{"compound": "Cs2Pu3O6", "space_group": "C2/m, #12", "method": "r²SCAN+U", "fully spin-polarised energy range at the top of the valence band [eV]": 2.84, "onset of opposite-spin states above the bottom of the conduction band [eV]": 1.17}
{"compound": "K3Mn2USe6", "space_group": "C2/m, #12", "method": "r²SCAN+rVV10", "fully spin-polarised energy range at the top of the valence band [eV]": 1.05, "onset of opposite-spin states above the bottom of the conduction band [eV]": 0.62}
{"compound": "La2NiMnO6", "space_group": "Fm-3m, #225", "method": "r²SCAN+U", "fully spin-polarised energy range at the top of the valence band [eV]": 0.75, "onset of opposite-spin states above the bottom of the conduction band [eV]": 1.18}
{"compound": "Ca4Al3CrSiBO14", "space_group": "P1, #1", "method": "r²SCAN+U", "fully spin-polarised energy range at the top of the valence band [eV]": 0.90, "onset of opposite-spin states above the bottom of the conduction band [eV]": 0.91}